| Crystal | Space group | Functional | Remark | Self-trapped hole (STH) binding energy [eV] |
|---|---|---|---|---|
| CaMgS2 | R-3m | r2SCAN+rVV10 | no self-trapped carrier was found | 0.00 |